[r2SCAN+rVV10 with HSE06 band edges] thulium nitride (100) (Fm-3m)/platinum(II) sulfide (101) (P4_2/mmc) heterointerface (remark: 4f levels left out): valence offset (film less substrate) = 0.29 eV, conduction offset (film less substrate) = -0.34 eV
[r2SCAN+rVV10 with HSE06 band edges] bismuth dioxide (100) (C2/c)/InGaP2(112) (P-4m2) [zincblende (110)] heterointerface: valence offset (film less substrate) = -1.56 eV, conduction offset (film less substrate) = -1.03 eV
[r2SCAN+rVV10 with HSE06 band edges] P213 RuGe(100) on P63/mmc BaNiO3(11-20): valence offset (film less substrate) = 2.51 eV, conduction offset (film less substrate) = -0.14 eV
[r2SCAN+rVV10 with HSE06 band edges] P4/nmm LaCuOS(102) on P21/m Bi2In4S9(001): valence offset (film less substrate) = 0.84 eV, conduction offset (film less substrate) = 1.39 eV
[r2SCAN+rVV10 with HSE06 band edges] potassium hexachloroplatinate (110) (Fm-3m)/zinc selenide (110) (F-43m) heterointerface: valence offset (film less substrate) = -2.39 eV, conduction offset (film less substrate) = -1.81 eV
[r2SCAN+rVV10 with HSE06 band edges] boron nitride (0001) (P6_3/mmc)/Ba2ZrO4(001) (I4/mmm) heterointerface: valence offset (film less substrate) = -1.70 eV, conduction offset (film less substrate) = -0.798 eV
[r2SCAN+rVV10 with HSE06 band edges] zinc oxide (10-10) (P6_3mc)/InGaN2(010) (Pmc2_1) [wurtzite (10-10)] heterointerface: valence offset (film less substrate) = -0.919 eV, conduction offset (film less substrate) = 0.00810 eV
[r2SCAN+rVV10 with HSE06 band edges] molybdenum trioxide (100) (Pnma)/CaGeN2(001) (I-42d) heterointerface, coincidence cell 2: valence offset (film less substrate) = -2.23 eV, conduction offset (film less substrate) = -3.03 eV
[r2SCAN+rVV10 with HSE06 band edges] boron carbide (010) (Cm)/silicon(111) (Fd-3m) heterointerface: valence offset (film less substrate) = -0.68 eV, conduction offset (film less substrate) = 1.99 eV
[r2SCAN+rVV10 with HSE06 band edges] tin dioxide (100) (P4_2/mnm)/beryllium oxide (11-20) (P6_3mc) heterointerface: valence offset (film less substrate) = -0.21 eV, conduction offset (film less substrate) = -6.96 eV
[r2SCAN+rVV10 with HSE06 band edges] strontium fluoride (111) (Fm-3m)/beryllium selenide (110) (F-43m) heterointerface: valence offset (film less substrate) = -4.82 eV, conduction offset (film less substrate) = 0.91 eV
[hybrid DFT (HSE06)] zinc sulfide (110) (F-43m)/cuprous oxide (110) (Pn-3m) heterointerface (remark: this method missed its lab check): valence offset (film less substrate) = -1.44 eV, conduction offset (film less substrate) = 0.02 eV
[r2SCAN+rVV10 with HSE06 band edges] zinc silicon arsenide (100) (I-42d)/gallium arsenide (100) (F-43m) heterointerface, coincidence cell 2 (remark: not checked against measurements): valence offset (film less substrate) = -0.16 eV, conduction offset (film less substrate) = 0.23 eV
[r2SCAN+rVV10 with HSE06 band edges] tungsten diselenide (0001) (P6_3/mmc)/hafnium disulfide (0001) (P-3m1) heterointerface: valence offset (film less substrate) = 1.72 eV, conduction offset (film less substrate) = 1.29 eV
[r2SCAN+rVV10 with HSE06 band edges] I41/amd LuVO4(100) on Pnma Ca2GeO4(101): valence offset (film less substrate) = -0.44 eV, conduction offset (film less substrate) = -1.47 eV
[r2SCAN+rVV10 with HSE06 band edges] RuAl2(001) (Fddd)/molybdenum disulfide (0001) (P6_3/mmc) heterointerface: valence offset (film less substrate) = 1.05 eV, conduction offset (film less substrate) = 0.198 eV